1. cubic O3RbSb (No. 201): r2SCAN ρ 5.48 g/cm³, formation energy with respect to competing phases -47 meV/atom, cohesive energy (E_coh) 4.10 eV atom⁻¹
2. matlockite-type barium fluorochloride: r2SCAN ρ 4.53 g/cm³, formation energy with respect to competing phases -54 meV/atom, cohesive energy (E_coh) 5.04 eV atom⁻¹; vs experiment: density = 4.51 g/cm³ (tetragonal, 291 K)
3. Hg2Tl7 (C2/m): r2SCAN+rVV10 ρ 11.90 g/cm³, formation energy with respect to competing phases 7 meV/atom, cohesive energy (E_coh) 1.98 eV atom⁻¹, N(EF) 0.41 per eV per atom
4. LaCeNiCu2 (Cmcm): PBEsol ρ 7.83 g/cm³, formation energy with respect to competing phases 107 meV/atom, N(EF) 1.29 per eV per atom
5. a-SiO2–Li2O (88.3 mol% SiO2, 11.7 mol% Li2O): r2SCAN+rVV10 (remark: a learned potential made the glass) mass density 2.29 g/cm³
6. a-(SiO2)0.53(ZnO)0.36(ZrO2)0.11: r2SCAN+rVV10 (remark: a learned potential made the glass) mass density 3.540 g/cm³, Young modulus 78.379 GPa, average number of nearest neighbors per cation 4.257, avg. bond length 1.825 Å, formation energy -2.645 eV atom⁻¹
7. orthorhombic AgBa2InTe5 (No. 36): r2SCAN+rVV10 ρ 5.64 g/cm³
8. BaMn2N2 (Immm): r2SCAN ρ 5.65 g/cm³, formation energy with respect to competing phases 25 meV/atom, cohesive energy (E_coh) 4.27 eV atom⁻¹, N(EF) 0.29 per eV per atom
9. hexagonal Bi2CdGaHf4N2 (No. 194): r2SCAN ρ 11.38 g/cm³, cohesive energy (E_coh) 5.20 eV atom⁻¹, N(EF) 0.316 per eV per atom
10. a-Ge28Si11As18Se43 (at.%): a learned potential mass density 4.210 g/cm³, number density (ρN) 35.779 atoms/nm³, mean coordination number ⟨r⟩ 2.964
11. tetragonal BaO4Zn3 (No. 121): r2SCAN ρ 5.97 g/cm³, formation energy with respect to competing phases 122 meV/atom, cohesive energy (E_coh) 4.05 eV atom⁻¹
12. ScPS4 (P-1): r2SCAN+rVV10 ρ 2.57 g/cm³, formation energy with respect to competing phases -49 meV/atom, cohesive energy (E_coh) 4.44 eV atom⁻¹
13. monoclinic YInO3 (yttrium indium oxide) (No. 8): r2SCAN ρ 6.387 g/cm³, average nearest-neighbour interatomic distance 2.180 Å, unit-cell parameter a 13.97 Å, lattice parameter b 3.403 Å, unit-cell parameter c 8.368 Å, interaxial angle β in the conventional cell 99.21 °
14. a-As26Se43S31 (at.%): r2SCAN+rVV10 (remark: a learned potential made the glass) mass density 3.71 g/cm³
15. ThHf2N4 (Pnma): r2SCAN+rVV10 ρ 11.67 g/cm³, formation energy with respect to competing phases 30 meV/atom, cohesive energy (E_coh) 7.51 eV atom⁻¹
16. orthorhombic CuGaMgRh (No. 47): r2SCAN ρ 7.779 g/cm³, average nearest-neighbour interatomic distance 2.617 Å, unit-cell parameter a 3.213 Å, lattice parameter b 4.131 Å, unit-cell parameter c 4.189 Å, average of the 12 shortest interatomic distances from the Ga site 2.733 Å